formula  symmetry  system  method  remark  result
La3Sn7  Cmmm  -  r²SCAN  -  transition temperature Tc calculated with μ* set to 0.10 2.7 K; transition temperature Tc calculated with μ* set to 0.16 1.7 K
Ca2MgCu2  Immm  -  r²SCAN  -  DOS at EF 0.61 per eV per atom
Ti5CN4  No. 166  -  r²SCAN  -  average volume per atom 9.6 Å³ per atom
Ni3Si  Pm-3m  +6.75% shear strain between [110] and [001]  GFN1-xTB (tight binding)  without LO-TO splitting  highest optical phonon frequency at Γ 173 1/cm